NdMn2Si2 [I4/mmm]; DFT (r2SCAN); maximum atomic-sphere spin moment excluding 4f moments: 3.42 μ_B